DFT results

| Crystal | Space group | Theory | Result |
|---|---|---|---|
| C12H38B4N2O6 | No. 2 | r2SCAN+rVV10 | nearest-neighbour bond length d(H–N) 1.02 Å; nearest-neighbour bond length d(C–H) 1.10 Å; nearest-neighbour bond length d(H–B) 1.20 Å; nearest-neighbour bond length d(C–O) 1.41 Å |
| Tl2MgCa | No. 225 | r2SCAN meta-GGA | nearest-neighbour bond length d(Ca–Tl) 3.23 Å; nearest-neighbour bond length d(Mg–Tl) 3.23 Å |
| ZnIrNbMg | No. 216 | r2SCAN meta-GGA | nearest-neighbour bond length d(Ir–Zn) 2.71 Å; nearest-neighbour bond length d(Mg–Nb) 2.71 Å; nearest-neighbour bond length d(Nb–Ir) 2.71 Å |
| PbCs2Cl3F | No. 71 | r2SCAN+rVV10 | nearest-neighbour bond length d(Pb–F) 2.37 Å; nearest-neighbour bond length d(Pb–Cl) 2.81 Å; nearest-neighbour bond length d(Cs–Cl) 3.40 Å |
| Au3CsS2 | No. 164 | r2SCAN+rVV10 | nearest-neighbour bond length d(Au–S) 2.33 Å; nearest-neighbour bond length d(Cs–S) 3.73 Å |
| Ga6Pd7Sc4 | No. 229 | r2SCAN meta-GGA | nearest-neighbour bond length d(Pd–Ga) 2.57 Å; nearest-neighbour bond length d(Sc–Pd) 2.92 Å |
| GaCuIrFe | No. 216 | r2SCAN meta-GGA | nearest-neighbour bond length d(Fe–Cu) 2.57 Å; nearest-neighbour bond length d(Fe–Ir) 2.57 Å; nearest-neighbour bond length d(Ir–Ga) 2.57 Å |
| Zn4Ag4Sc3 | No. 71 | r2SCAN meta-GGA | nearest-neighbour Zn–Zn distance 2.49 Å; nearest-neighbour bond length d(Ag–Zn) 2.58 Å; nearest-neighbour bond length d(Sc–Ag) 2.98 Å; nearest-neighbour bond length d(Sc–Zn) 3.01 Å |
| Ga2Zn2Ba | No. 139 | r2SCAN meta-GGA | nearest-neighbour bond length d(Zn–Ga) 2.64 Å; nearest-neighbour bond length d(Ba–Zn) 3.43 Å |
| Au4HfSc | No. 12 | r2SCAN meta-GGA | nearest-neighbour Au–Au distance 2.88 Å; nearest-neighbour bond length d(Hf–Au) 2.88 Å; nearest-neighbour bond length d(Sc–Au) 2.90 Å |
| Ga3Pt12Ge | No. 123 | r2SCAN meta-GGA | nearest-neighbour bond length d(Pt–Ga) 2.73 Å; nearest-neighbour Pt–Pt distance 2.76 Å; nearest-neighbour bond length d(Pt–Ge) 2.77 Å |
| Al7Cu16Sc6 | No. 225 | r2SCAN meta-GGA | nearest-neighbour bond length d(Cu–Al) 2.43 Å; nearest-neighbour bond length d(Sc–Cu) 2.84 Å |
| AlZn4Ag3Sr2 | No. 115 | r2SCAN meta-GGA | nearest-neighbour bond length d(Ag–Zn) 2.63 Å; nearest-neighbour bond length d(Zn–Al) 2.63 Å; nearest-neighbour bond length d(Sr–Zn) 3.36 Å |
| Zn5Pd2Sc4 | No. 10 | r2SCAN meta-GGA | nearest-neighbour Zn–Zn distance 2.53 Å; nearest-neighbour bond length d(Pd–Zn) 2.64 Å; nearest-neighbour bond length d(Sc–Pd) 2.68 Å |
| Li2Ag4P6O18·2H2O | No. 2 | r2SCAN meta-GGA | nearest-neighbour bond length d(H–O) 0.98 Å; nearest-neighbour bond length d(P–O) 1.48 Å; nearest-neighbour bond length d(Li–O) 1.91 Å; nearest-neighbour bond length d(Ag–O) 2.31 Å |
| Y5Cu2Ag | I4/mcm | r2SCAN meta-GGA | nearest-neighbour Cu–Cu distance 2.80 Å; nearest-neighbour bond length d(Y–Cu) 2.90 Å; nearest-neighbour bond length d(Y–Ag) 3.20 Å |